DFT results

Calculations on K2SnO3 (Pnma) with DFT-HSE06 yield a calculated E_g^dir of 3.93 eV, a calculated E_g (with SOC) of 3.93 eV and a calculated smallest direct gap including spin–orbit coupling (SOC) of 3.93 eV. With DFT-HSE06, we obtain for C14H12FeN2O6 (C2/c) a calculated E_gap of 2.55 eV.